Calculated properties

Task: estimate the r²SCAN+rVV10 result for AgGa4P3Se2 in C2/c.
Answer: formation energy per atom -0.48 eV per atom

Q: What does r²SCAN+U give for MgHgNiF6 in P-31c?
A: The formation energy per atom is -2.57 eV per atom.

Q: What does LDA give for β-cesium lead tribromide (uniaxial strain ε = -3% along [001])?
A: The calculated E_g (direct) is 1.797 eV.

Q: What does r²SCAN give for Mn3C in Cmcm (remark: metallic, and in good metals electrons carry most of the heat)?
A: The ratio of bulk modulus to shear modulus is 1.43, the longitudinal speed of sound is 5.54 km/s, the transverse wave speed c_T is 3.34 km/s, the average sound velocity is 3.69 km/s, the Debye temperature is 500 K and the κ_ph,min is 1.4 W/(m·K).